Task: estimate the r²SCAN result for rhombohedral sodium terbium sulfide (NaTbS2) in R-3m.
Answer: mean on-site interatomic force constant (IFC) for Na 32 N/m, mean on-site interatomic force constant (IFC) for Tb 142 N/m and mean on-site interatomic force constant (IFC) for S 100 N/m

Task: estimate the r²SCAN result for monoclinic ordered ZnSiSb0.5As1.5 in C2.
Answer: mean on-site interatomic force constant (IFC) for Zn 103 N/m, mean on-site interatomic force constant (IFC) for Si 197 N/m, mean on-site interatomic force constant (IFC) for Sb 174 N/m and mean on-site interatomic force constant (IFC) for As 173 N/m